DFT results

1. Y<sub>3</sub>CSe (space group C2/c): r²SCAN states at the Fermi level 0.40 per eV per atom
2. Sr<sub>2</sub>DyBiO<sub>6</sub> (space group Fm-3m), P = 4 GPa: PBEsol+SOC net moment 0.49 μB per atom
3. Pb<sub>3</sub>Sn<sub>2</sub>Se<sub>2</sub>Te<sub>3</sub> (space group C2/m): PET-OMat-S (machine-learned potential) energy of formation -0.42 eV per atom
4. MgCdZn<sub>2</sub>Te<sub>4</sub> (space group R3m): PBEsol (remark: doubtful) mean electronic relative permittivity 8.078, mean lattice thermal conductivity at 300 K 4.752 W/(m K), lattice thermal conductivity across the c axis at 300 K 5.464 W/(m K), lattice thermal conductivity along the c axis at 300 K 3.327 W/(m K), mean lattice thermal conductivity at 300 K with a single isotope of each element 4.867 W/(m K), long-wavelength refractive index (mean over directions) 2.842
5. K(HF)(H2PO4) (space group P21/c), holes: HSE06 + spin-orbit coupling (remark: The holes are so heavy that they may hop rather than move in bands, which the calculation assumes) Seebeck coefficient at 600 K (doping 1e+18 per cm³) 861 μV/K, Seebeck coefficient at 600 K (doping 1e+19 per cm³) 663 μV/K, Seebeck coefficient at 600 K (doping 1e+20 per cm³) 464 μV/K, Seebeck coefficient at 600 K (doping 1e+21 per cm³) 263 μV/K
6. Mg2Al2Te2S3 (space group P-3m1): r²SCAN+rVV10 mean on site force constant (Mg) 63 N/m, mean on site force constant (Al) 179 N/m, mean on site force constant (Te) 133 N/m, mean on site force constant (S) 115 N/m
7. Ca<sub>2</sub>LaSbN (space group P4/mmm): r²SCAN bulk modulus 68 GPa
8. TaVO<sub>4</sub> (space group P2/c): r²SCAN+U and HSE06 strongest infrared line 327 cm-1, strongest infrared line's intensity 1419 km/mol, total infrared intensity 8299 km/mol, highest polar longitudinal frequency 851 cm-1
9. SrCuAs2O7 (space group P21/c): r²SCAN+U energy above hull 0.0 meV/atom, density 4.60 g/cm³
10. Sr<sub>3</sub>Al<sub>4</sub>Si<sub>2</sub> (space group C2/m): r²SCAN mean Bader basin volume (Sr) 20.9 Å³, mean Bader basin volume (Al) 19.3 Å³, mean Bader basin volume (Si) 40.4 Å³
11. Cs<sub>2</sub>SCl<sub>4</sub>Br<sub>2</sub> (space group I4/mmm): WC lowest optical phonon at the zone centre (negative if imaginary) 45.76 cm⁻¹
12. Sr<sub>2</sub>CaPN (space group P4/mmm), electrons as charge carriers: r²SCAN + spin-orbit coupling (remark: The undoped crystal's own electrons and holes change the coefficient by 10 μV/K or more up to 10¹⁸ per cm³ at 900 K, and the second set's often at heavier doping and lower temperature too. Those values hang on the gap, and on giving electrons and holes the same relaxation time. r2SCAN usually makes a gap too narrow. HSE06 gives these bands a gap of 1.06 eV) Seebeck coefficient at 600 K (doping 1e+18 per cm³) -424 μV/K, Seebeck coefficient at 600 K (doping 1e+19 per cm³) -238 μV/K, Seebeck coefficient at 600 K (doping 1e+20 per cm³) -110 μV/K
13. MgCd<sub>2</sub>SSe<sub>2</sub> (space group Immm): PET-MAD-S 1.6 (machine-learned potential) volume 21.3 Å³ per atom
14. FeNi<sub>2</sub>Pd<sub>6</sub> (space group P-3): r²SCAN nearest neighbours (Ni–Pd) 2.55 Å, nearest neighbours (Fe–Pd) 2.56 Å
15. Pb<sub>2</sub>CuPuO<sub>8</sub> (space group C2/m): r²SCAN+U field gradient Vzz (Pb) -19.0 ×10²¹ V/m², field gradient's asymmetry (Pb) 0.93, field gradient Vzz (Cu) -11.6 ×10²¹ V/m², field gradient's asymmetry (Cu) 0.33, quadrupole coupling size (Cu) 62.0 MHz, highest NQR line (Cu) 31.6 MHz
16. Ru<sub>4</sub>PtAl<sub>5</sub> (space group P4/mmm): r²SCAN-L energy of formation -0.77 eV per atom
17. orthorhombic BaB<sub>2</sub>Se<sub>6</sub>(001) deposited on tetragonal SnO(001): r²SCAN+rVV10 work of separation 0.217 J/m², shortest distance across 3.81 Å, interface dipole 0.0443 eV
18. ScZr2InC (space group P4/mmm): r²SCAN interband ε2 (0.5 eV) 1.4, interband ε2 (0.75 eV) 4.0, interband ε2 (1 eV) 7.5, interband ε2 (1.25 eV) 11, interband ε2 (1.5 eV) 11, interband ε2 (2 eV) 17
19. Rh<sub>7</sub>Pt<sub>4</sub>Ga (space group P-1): r²SCAN energy of formation -0.14 eV per atom
20. FeAlGe (space group P4/nmm), (001) slab, thickness t = 5.5 Å: PBEsol+DMFT largest lasting moment of a d shell in the paramagnet 0.248 μB, largest instantaneous moment of a d shell 1.646 μB, mass enhancement of the quasiparticles 1.274
21. CaFe<sub>2</sub>SiC (space group Cmcm), (111) slab: r²SCAN surface energy 1.74 J/m²
22. CdMnH<sub>2</sub>F<sub>8</sub> (space group C2/m): r²SCAN+U+rVV10 site moments (Mn) 2.50 μB
23. amorphous Se-Ge-Te-As (25 at.% Ge, 23 at.% Te and 5 at.% As, balance Se): r²SCAN (remark: a learned potential made the glass) static dielectric constant 13.812
24. HgCd2Se2S (space group Cmc21), F on S's site, in the growth that favours it most: r²SCAN+rVV10 with HSE06 band edges (remark: further charges may be stable) formation energy with Fermi level in mid gap 0.54 eV